Calculated properties

- Gd3YO6 (R-3): HSE06 highest vibration at Γ, without the longitudinal shift, in HSE06 609 cm⁻¹, strength of the strongest infrared line in HSE06 2916 km/mol per formula unit, strength per volume of all the infrared lines in HSE06 52.38 km/mol per Å³, share of the strongest infrared line in the strength of all, in HSE06 36 %, frequency of the strongest infrared line in HSE06 304 cm⁻¹
- Ag3 S4 Ta1 (Pnma, no. 62): HSE06 (remark: relaxed again to a volume 9% larger than its try's) highest vibration at Γ, without the longitudinal shift, in HSE06 440 cm⁻¹, strength of the strongest infrared line in HSE06 590 km/mol per formula unit, strength per volume of all the infrared lines in HSE06 9.80 km/mol per Å³, share of the strongest infrared line in the strength of all, in HSE06 31 %